First-principles data

When La5Re2O12 (space group Cmmm) is calculated with r2SCAN, the unit cell volume is 583.3 Å³ and the number of atoms in the cell is 38.